First-principles data

* hexagonal diamond Si: PBEsol energy difference ΔE relative to the diamond-type (A4) structure 9.72 meV atom⁻¹